* Y8NTe3S3 [R-3m]: r²SCAN+rVV10 volume of the conventional unit cell (hexagonal axes, 45 atoms) 1129 Å³, volume per atom 25.08 Å³
* orthorhombic As2Fe [Pnnm, no. 58]: GGA-PBE volume of the conventional unit cell (6 atoms) 91.68 Å³
* monoclinic Hf2Se8SiZr [Cm, no. 8]: MACE-MPA-0 (machine-learned potential) volume of the conventional unit cell 662.6 Å³, number of formula units Z 2
* zinc-blende CdS [F-43m]: AFQMC volume of the conventional unit cell (8 atoms) 199.2 Å³